rev-vdW-DF2 run on trigonal NbMoSeTe₃ (space group #156) finished: volume of the conventional unit cell = 148.5 Å³, number of atoms in the cell = 6, volume per atom = 24.75 Å³
GGA-PBE run on orthorhombic SnSi₄Ge₅ (space group #44) finished: unit cell volume = 465.6 Å³, number of formula units Z = 2
HSE run on tetragonal AgAl₃As₂Se₂ (space group #115) finished: cell volume V (8 atoms) = 191.3 Å³
r²SCAN+rVV10 run on MnRh2Lu (space group Fm-3m) finished: unit cell volume (16 atoms) = 256.6 Å³
r²SCAN run on monoclinic Pd₄AgAu₂ (space group #12) finished: conventional cell volume = 448.0 Å³, number of atoms in the cell = 28
r²SCAN run on trigonal Ga₆N₅ (space group #156) finished: cell volume V (Z = 1) = 133.4 Å³
PET-OMat-S (machine-learned potential) run on orthorhombic SrHfO₃ (space group #62) finished: volume of the conventional unit cell = 277.2 Å³, number of formula units Z = 4
GGA-PBE run on cubic TiBr₄ (space group #205) finished: volume of the conventional unit cell = 1948 Å³, number of formula units Z = 8
SevenNet-0 (machine-learned potential) run on orthorhombic Sc₂AsSbO₈ (space group #65) finished: unit cell volume = 277.5 Å³, number of formula units Z = 2
GGA-PBEsol run on rhombohedral NiCN₂ (space group #166) finished: volume of the conventional unit cell (hexagonal axes, 12 atoms) = 112.0 Å³
GGA-PBE run on monoclinic NaLi₃Ta₂Nb₂O₁₂ (space group #8) finished: unit cell volume = 602.4 Å³, number of formula units Z = 2
PET-OMat-S (machine-learned potential) run on orthorhombic YScAlN₃ (space group #44) finished: cell volume (Z = 2) = 141.0 Å³, volume per atom = 11.75 Å³